DFT results

1. Fe$_2$InTa in Fm$\bar{3}$m: r2SCAN volume per atom 15.0 Å³/atom
2. Gd$_7$O$_{12}$ in R$\bar{3}$: r2SCAN vibrational Helmholtz free energy at 50 K 48 meV atom⁻¹, vibrational Helmholtz free energy at 100 K 46 meV atom⁻¹, vibrational Helmholtz free energy at 200 K 33 meV atom⁻¹, vibrational Helmholtz free energy at 298 K 11 meV atom⁻¹, vibrational Helmholtz free energy at 600 K -96 meV atom⁻¹, vibrational Helmholtz free energy at 1000 K -295 meV atom⁻¹
3. C$_{14}$H$_{38}$N$_4$NiO$_{10}$ in P$\bar{1}$: r²SCAN+rVV10 elastic modulus c$_{11}$ 33.3 GPa, elastic modulus c$_{12}$ 14.2 GPa, elastic modulus c$_{13}$ 11.7 GPa, elastic modulus c$_{22}$ 39.1 GPa, elastic modulus c$_{23}$ 17.5 GPa, elastic modulus c$_{33}$ 23.7 GPa
4. B$_4$CaS$_7$ in Pmn2$_1$: r2SCAN elastic modulus c$_{44}$ 43.5 GPa, elastic modulus c$_{55}$ 42.6 GPa, elastic modulus c$_{66}$ 41.9 GPa
5. B$_2$CS$_3$Zr$_6$ in C2/m: r2SCAN wavelength at the reflectance minimum 720 nm, dip reflectivity R$_{dip}$ 33 %
6. BiSiTe$_3$ in P$\bar{3}$1m, H interstitial, at the chemical potential limit most favorable to the defect: r²SCAN+rVV10 with HSE06 band edges formation energy at the VBM for charge state +1 1.28 eV, formation energy at the VBM for charge state -1 2.04 eV
7. CoMnO4 in Pmc21, at 600 K: r²SCAN+U+rVV10 κ$_{ph}$ 46 W/(m K), lattice thermal conductivity without isotope scattering 46 W/(m K), phonon thermal conductivity κ$_{ph}$ in grains of size 100 nm 32 W/(m K), phonon thermal diffusivity 13 mm²/s, C$_V$ 3.67 MJ/(m³ K), heat-capacity-weighted anharmonic phonon linewidth as a percentage of frequency 0.79
8. P$_3$SeTe$_4$Y$_8$ in R$\bar{3}$m: r²SCAN+rVV10 electric field gradient V$_{zz}$ at P -0.24 ×10²¹ V/m², quadrupole asymmetry parameter for phosphorus 0.34, electric field gradient V$_{zz}$ at Se -0.45 ×10²¹ V/m², quadrupole asymmetry parameter for selenium 0.00
9. hafnium-silicon-oxygen glass (16.7 at.% Hf, 16.7 at.% Si and 66.7 at.% O), Hf-site Bi, avg. over sites: HSE06 (remark: this method failed its lab check; a learned potential made the glass) (+/-) level relative to the valence band maximum 1.39 eV, (+/-) level's depth below the conduction band minimum 4.55 eV
10. K4ThPu3S8 in R-3m: r²SCAN+rVV10 electric field gradient V$_{zz}$ at Th 13.7 ×10²¹ V/m², quadrupole asymmetry parameter for thorium 0.00, modulus of the thorium nuclear quadrupole coupling e²Qq/h 1027 MHz, highest Th NQR frequency 308 MHz
11. Ga$_2$Sc$_2$Zn$_3$ in C2/m: r2SCAN ρλ product along the least favorable axis 19.4 ×10⁻¹⁶ Ω m²
12. MgRh$_2$Sc$_4$ in R$\bar{3}$m: r2SCAN reflectivity (450 nm) 42 %, reflectivity (550 nm) 38 %, reflectivity (633 nm) 43 %, reflectivity (650 nm) 43 %
13. WAlO4 in Immm: PBEsol N(E) within ~0.4 eV of E$_F$ 0.347 states/eV per atom, relative energy vs. Cmmm ordering 90.15 meV atom⁻¹
14. CaN$_2$O$_8$Sn in C2/m: HSE06 volume per atom 11.1 Å³/atom
15. Co$_3$Ge$_5$Tb$_2$ in Ibam: r2SCAN n(Tb 5d) per atom summed over filled states 2.3, normalized first moment of the occupied Tb 5d projected density of states about E$_F$ -3.01 eV, n(Co 3d) per atom summed over filled states 8.0, normalized first moment of the occupied Co 3d projected density of states about E$_F$ -1.72 eV, n(Ge 4s) per atom summed over filled states 1.4, normalized first moment of the occupied Ge 4s projected density of states about E$_F$ -9.03 eV
16. S$_{0.72}$Ag$_{0.21}$Sb$_{0.07}$ glass: r²SCAN+rVV10 (remark: a learned potential made the glass; this method failed its lab check; its conductivities tend to be low) κ$_{AF}$ at room temperature 0.202 W/(m K), thermal diffusivity (300 K) 0.123 mm²/s